formula  symmetry  method  result  experimental value
PuBe$_{13}$ (plutonium beryllide)  Fm$\bar{3}$c, #226  r²SCAN  E_above_hull 0.0 meV/atom; cohesive energy (E$_{coh}$) 3.90 eV/atom; density of states at the Fermi level 0.22 per eV per atom; γ$_{band}$ 7.3 mJ/(mol K²); crystal density 4.48 g/cc; formation enthalpy with spin-orbit coupling -0.146 eV/atom  Sommerfeld coefficient 220 mJ/(mol K²) (extrapolated from high-temperature C/T vs T^2 fit, above low-temperature anomaly, specific heat), density 4.36 g/cm³, formation enthalpy -36 kcal/mol, or -0.112 eV/atom (298 K)
Fe2Zn5  P4/mbm  r²SCAN  E_above_hull 50 meV/atom; cohesive energy (E$_{coh}$) 2.36 eV/atom; density of states at the Fermi level 0.42 per eV per atom; γ$_{band}$ 6.93 mJ/(mol K²); crystal density 7.50 g/cc  -